First-principles data

With r²SCAN + spin-orbit coupling, we obtain for electrons in Al(TeO3)F [P21/c] an absolute Seebeck coefficient S(T = 300 K) at doping level N = 1e+18 cm⁻³ of -655 μV K⁻¹, an absolute Seebeck coefficient S(T = 300 K) at doping level N = 1e+19 cm⁻³ of -457 μV K⁻¹, an absolute Seebeck coefficient S(T = 300 K) at doping level N = 1e+20 cm⁻³ of -265 μV K⁻¹ and an absolute Seebeck coefficient S(T = 300 K) at doping level N = 1e+21 cm⁻³ of -112 μV K⁻¹.
With HSE06 + spin-orbit coupling, we obtain for hole carriers in RbOH·H2O [Cmc21, No. 36] (remark: The holes are so heavy that they may hop rather than move in bands, which the calculation assumes) an absolute Seebeck coefficient S(T = 300 K) at doping level N = 1e+18 cm⁻³ of 845 μV K⁻¹, an absolute Seebeck coefficient S(T = 300 K) at doping level N = 1e+19 cm⁻³ of 647 μV K⁻¹, an absolute Seebeck coefficient S(T = 300 K) at doping level N = 1e+20 cm⁻³ of 449 μV K⁻¹ and an absolute Seebeck coefficient S(T = 300 K) at doping level N = 1e+21 cm⁻³ of 255 μV K⁻¹.
With HSE06 + spin-orbit coupling, we obtain for hole carriers in In1 Sr1 [Fdd2, No. 43] an absolute Seebeck coefficient S(T = 300 K) at doping level N = 1e+18 cm⁻³ of -40 μV K⁻¹, an absolute Seebeck coefficient S(T = 300 K) at doping level N = 1e+19 cm⁻³ of -39 μV K⁻¹, an absolute Seebeck coefficient S(T = 300 K) at doping level N = 1e+20 cm⁻³ of -25 μV K⁻¹ and an absolute Seebeck coefficient S(T = 300 K) at doping level N = 1e+21 cm⁻³ of 50 μV K⁻¹.
With r²SCAN + spin-orbit coupling, we obtain for CB electrons in Ge1 Mg2 N4 Ti1 [Pmn21, No. 31] an absolute Seebeck coefficient S(T = 300 K) at doping level N = 1e+18 cm⁻³ of -548 μV K⁻¹, an absolute Seebeck coefficient S(T = 300 K) at doping level N = 1e+19 cm⁻³ of -350 μV K⁻¹, an absolute Seebeck coefficient S(T = 300 K) at doping level N = 1e+20 cm⁻³ of -164 μV K⁻¹ and an absolute Seebeck coefficient S(T = 300 K) at doping level N = 1e+21 cm⁻³ of -47 μV K⁻¹.
With r²SCAN + spin-orbit coupling, we obtain for hole carriers in N2 O1 Zr2 [P1, No. 1] an absolute Seebeck coefficient S(T = 300 K) at doping level N = 1e+18 cm⁻³ of 601 μV K⁻¹, an absolute Seebeck coefficient S(T = 300 K) at doping level N = 1e+19 cm⁻³ of 404 μV K⁻¹, an absolute Seebeck coefficient S(T = 300 K) at doping level N = 1e+20 cm⁻³ of 214 μV K⁻¹ and an absolute Seebeck coefficient S(T = 300 K) at doping level N = 1e+21 cm⁻³ of 63 μV K⁻¹.
With r²SCAN + spin-orbit coupling, we obtain for hole carriers in zeolite Li-ABW (LiAlSiO4·H2O) (remark: The holes are so heavy that they may hop rather than move in bands, which the calculation assumes) an absolute Seebeck coefficient S(T = 300 K) at doping level N = 1e+18 cm⁻³ of 766 μV K⁻¹, an absolute Seebeck coefficient S(T = 300 K) at doping level N = 1e+19 cm⁻³ of 568 μV K⁻¹, an absolute Seebeck coefficient S(T = 300 K) at doping level N = 1e+20 cm⁻³ of 370 μV K⁻¹ and an absolute Seebeck coefficient S(T = 300 K) at doping level N = 1e+21 cm⁻³ of 172 μV K⁻¹.
With r²SCAN + spin-orbit coupling, we obtain for CB electrons in Ba1 Ga2 O4 [Cmc21, No. 36] an absolute Seebeck coefficient S(T = 300 K) at doping level N = 1e+18 cm⁻³ of -368 μV K⁻¹, an absolute Seebeck coefficient S(T = 300 K) at doping level N = 1e+19 cm⁻³ of -181 μV K⁻¹ and an absolute Seebeck coefficient S(T = 300 K) at doping level N = 1e+20 cm⁻³ of -53 μV K⁻¹.
Calculations on hole carriers in Ag1 P1 Rb2 S4 [P-1, No. 2] with r²SCAN + spin-orbit coupling yield an absolute Seebeck coefficient S(T = 300 K) at doping level N = 1e+18 cm⁻³ of 677 μV K⁻¹, an absolute Seebeck coefficient S(T = 300 K) at doping level N = 1e+19 cm⁻³ of 479 μV K⁻¹, an absolute Seebeck coefficient S(T = 300 K) at doping level N = 1e+20 cm⁻³ of 285 μV K⁻¹ and an absolute Seebeck coefficient S(T = 300 K) at doping level N = 1e+21 cm⁻³ of 102 μV K⁻¹.
Calculations on CB electrons in Na2Mg(SeO4)2·2H2O [P-1, No. 2] with HSE06 + spin-orbit coupling yield an absolute Seebeck coefficient S(T = 300 K) at doping level N = 1e+18 cm⁻³ of -411 μV K⁻¹, an absolute Seebeck coefficient S(T = 300 K) at doping level N = 1e+19 cm⁻³ of -220 μV K⁻¹ and an absolute Seebeck coefficient S(T = 300 K) at doping level N = 1e+20 cm⁻³ of -71 μV K⁻¹.
Calculations on hole carriers in Ca1 Cu2 O4 [Pmna, No. 53] with r²SCAN + spin-orbit coupling (remark: The undoped crystal's own electrons and holes change the coefficient by 10 μV/K or more up to 10¹⁹ per cm³ at 900 K, and the second set's often at heavier doping and lower temperature too. Those values, of which some even have their sign reversed, hang on the gap, and on giving electrons and holes the same relaxation time. r2SCAN usually makes a gap too narrow) yield an absolute Seebeck coefficient S(T = 300 K) at doping level N = 1e+18 cm⁻³ of 713 μV K⁻¹, an absolute Seebeck coefficient S(T = 300 K) at doping level N = 1e+19 cm⁻³ of 515 μV K⁻¹, an absolute Seebeck coefficient S(T = 300 K) at doping level N = 1e+20 cm⁻³ of 318 μV K⁻¹ and an absolute Seebeck coefficient S(T = 300 K) at doping level N = 1e+21 cm⁻³ of 140 μV K⁻¹.
With HSE06 + spin-orbit coupling, we obtain for CB electrons in Se4 Ti1 Zr1 [P2/m, No. 10] an absolute Seebeck coefficient S(T = 300 K) at doping level N = 1e+18 cm⁻³ of -453 μV K⁻¹, an absolute Seebeck coefficient S(T = 300 K) at doping level N = 1e+19 cm⁻³ of -299 μV K⁻¹, an absolute Seebeck coefficient S(T = 300 K) at doping level N = 1e+20 cm⁻³ of -158 μV K⁻¹ and an absolute Seebeck coefficient S(T = 300 K) at doping level N = 1e+21 cm⁻³ of -68 μV K⁻¹.
With HSE06 + spin-orbit coupling, we obtain for CB electrons in F6 Mg1 Zn2 [P-31m, No. 162] an absolute Seebeck coefficient S(T = 300 K) at doping level N = 1e+18 cm⁻³ of -405 μV K⁻¹, an absolute Seebeck coefficient S(T = 300 K) at doping level N = 1e+19 cm⁻³ of -214 μV K⁻¹ and an absolute Seebeck coefficient S(T = 300 K) at doping level N = 1e+20 cm⁻³ of -68 μV K⁻¹.
Calculations on hole carriers in C6H4CuN5 [P-1, No. 2] with r²SCAN + spin-orbit coupling (remark: The holes are so heavy that they may hop rather than move in bands, which the calculation assumes) yield an absolute Seebeck coefficient S(T = 300 K) at doping level N = 1e+18 cm⁻³ of 733 μV K⁻¹, an absolute Seebeck coefficient S(T = 300 K) at doping level N = 1e+19 cm⁻³ of 534 μV K⁻¹, an absolute Seebeck coefficient S(T = 300 K) at doping level N = 1e+20 cm⁻³ of 336 μV K⁻¹ and an absolute Seebeck coefficient S(T = 300 K) at doping level N = 1e+21 cm⁻³ of 136 μV K⁻¹.
Calculations on hole carriers in B2 Ca3 S6 [C2/c, No. 15] with r²SCAN + spin-orbit coupling yield an absolute Seebeck coefficient S(T = 300 K) at doping level N = 1e+18 cm⁻³ of 652 μV K⁻¹, an absolute Seebeck coefficient S(T = 300 K) at doping level N = 1e+19 cm⁻³ of 454 μV K⁻¹ and an absolute Seebeck coefficient S(T = 300 K) at doping level N = 1e+20 cm⁻³ of 255 μV K⁻¹.
Calculations on CB electrons in As4 Ga2 Si1 Zn1 [I-42m, No. 121] with HSE06 + spin-orbit coupling yield an absolute Seebeck coefficient S(T = 300 K) at doping level N = 1e+18 cm⁻³ of -349 μV K⁻¹, an absolute Seebeck coefficient S(T = 300 K) at doping level N = 1e+19 cm⁻³ of -167 μV K⁻¹, an absolute Seebeck coefficient S(T = 300 K) at doping level N = 1e+20 cm⁻³ of -70 μV K⁻¹ and an absolute Seebeck coefficient S(T = 300 K) at doping level N = 1e+21 cm⁻³ of -43 μV K⁻¹.
Calculations on CB electrons in Rh9 Si2 Sn3 Y3 [P-62m, No. 189] with HSE06 + spin-orbit coupling yield an absolute Seebeck coefficient S(T = 300 K) at doping level N = 1e+18 cm⁻³ of -5 μV K⁻¹, an absolute Seebeck coefficient S(T = 300 K) at doping level N = 1e+19 cm⁻³ of -5 μV K⁻¹, an absolute Seebeck coefficient S(T = 300 K) at doping level N = 1e+20 cm⁻³ of -6 μV K⁻¹ and an absolute Seebeck coefficient S(T = 300 K) at doping level N = 1e+21 cm⁻³ of -10 μV K⁻¹.
Calculations on hole carriers in Ga5 H1 O8 [P63mc, No. 186] with r²SCAN + spin-orbit coupling yield an absolute Seebeck coefficient S(T = 300 K) at doping level N = 1e+18 cm⁻³ of 727 μV K⁻¹, an absolute Seebeck coefficient S(T = 300 K) at doping level N = 1e+19 cm⁻³ of 529 μV K⁻¹, an absolute Seebeck coefficient S(T = 300 K) at doping level N = 1e+20 cm⁻³ of 332 μV K⁻¹ and an absolute Seebeck coefficient S(T = 300 K) at doping level N = 1e+21 cm⁻³ of 149 μV K⁻¹.
With HSE06 + spin-orbit coupling, we obtain for CB electrons in Be2 F5 Tl1 [C2/c, No. 15] an absolute Seebeck coefficient S(T = 300 K) at doping level N = 1e+18 cm⁻³ of -468 μV K⁻¹, an absolute Seebeck coefficient S(T = 300 K) at doping level N = 1e+19 cm⁻³ of -274 μV K⁻¹ and an absolute Seebeck coefficient S(T = 300 K) at doping level N = 1e+20 cm⁻³ of -111 μV K⁻¹.
With HSE06 + spin-orbit coupling, we obtain for hole carriers in Ca1 N2 O1 W1 [P1, No. 1] an absolute Seebeck coefficient S(T = 300 K) at doping level N = 1e+18 cm⁻³ of 587 μV K⁻¹, an absolute Seebeck coefficient S(T = 300 K) at doping level N = 1e+19 cm⁻³ of 389 μV K⁻¹, an absolute Seebeck coefficient S(T = 300 K) at doping level N = 1e+20 cm⁻³ of 198 μV K⁻¹ and an absolute Seebeck coefficient S(T = 300 K) at doping level N = 1e+21 cm⁻³ of 52 μV K⁻¹.
Calculations on hole carriers in Ca3 Mg1 O4 [Pmmm, No. 47] with r²SCAN + spin-orbit coupling yield an absolute Seebeck coefficient S(T = 300 K) at doping level N = 1e+18 cm⁻³ of 643 μV K⁻¹, an absolute Seebeck coefficient S(T = 300 K) at doping level N = 1e+19 cm⁻³ of 446 μV K⁻¹, an absolute Seebeck coefficient S(T = 300 K) at doping level N = 1e+20 cm⁻³ of 258 μV K⁻¹ and an absolute Seebeck coefficient S(T = 300 K) at doping level N = 1e+21 cm⁻³ of 106 μV K⁻¹.
Calculations on hole carriers in spinel ZnSc2O4 with r²SCAN + spin-orbit coupling yield an absolute Seebeck coefficient S(T = 300 K) at doping level N = 1e+18 cm⁻³ of 703 μV K⁻¹, an absolute Seebeck coefficient S(T = 300 K) at doping level N = 1e+19 cm⁻³ of 504 μV K⁻¹, an absolute Seebeck coefficient S(T = 300 K) at doping level N = 1e+20 cm⁻³ of 308 μV K⁻¹ and an absolute Seebeck coefficient S(T = 300 K) at doping level N = 1e+21 cm⁻³ of 127 μV K⁻¹.
Calculations on hole carriers in Bi4 Mg5 Sr1 [P-3m1, No. 164] with r²SCAN + spin-orbit coupling (remark: The undoped crystal's own electrons and holes change the coefficient by 10 μV/K or more up to 10¹⁹ per cm³ at 300 K, up to 10²⁰ at 600 K and up to 10²⁰ at 900 K, and the second set's often at heavier doping and lower temperature too. Those values, of which some even have their sign reversed, hang on the gap, and on giving electrons and holes the same relaxation time. r2SCAN usually makes a gap too narrow. HSE06 gives these bands no gap) yield an absolute Seebeck coefficient S(T = 300 K) at doping level N = 1e+19 cm⁻³ of 131 μV K⁻¹ and an absolute Seebeck coefficient S(T = 300 K) at doping level N = 1e+20 cm⁻³ of 77 μV K⁻¹.
Calculations on hole carriers in B1 C3 Lu3 [Cmcm, No. 63] with r²SCAN + spin-orbit coupling (remark: The undoped crystal's own electrons and holes change the coefficient by 10 μV/K or more up to 10²¹ per cm³ at 300 K, up to 10²¹ at 600 K and up to 10²¹ at 900 K, and the second set's often at heavier doping and lower temperature too. Those values, of which some even have their sign reversed, hang on the overlap, and on giving electrons and holes the same relaxation time. r2SCAN can close a real gap) yield an absolute Seebeck coefficient S(T = 300 K) at doping level N = 1e+18 cm⁻³ of -4 μV K⁻¹, an absolute Seebeck coefficient S(T = 300 K) at doping level N = 1e+19 cm⁻³ of -4 μV K⁻¹, an absolute Seebeck coefficient S(T = 300 K) at doping level N = 1e+20 cm⁻³ of -4 μV K⁻¹ and an absolute Seebeck coefficient S(T = 300 K) at doping level N = 1e+21 cm⁻³ of 1 μV K⁻¹.
Calculations on CB electrons in I1 Na1 Ni1 O6 [P312, No. 149] with r²SCAN + spin-orbit coupling yield an absolute Seebeck coefficient S(T = 300 K) at doping level N = 1e+18 cm⁻³ of -724 μV K⁻¹, an absolute Seebeck coefficient S(T = 300 K) at doping level N = 1e+19 cm⁻³ of -526 μV K⁻¹, an absolute Seebeck coefficient S(T = 300 K) at doping level N = 1e+20 cm⁻³ of -330 μV K⁻¹ and an absolute Seebeck coefficient S(T = 300 K) at doping level N = 1e+21 cm⁻³ of -149 μV K⁻¹.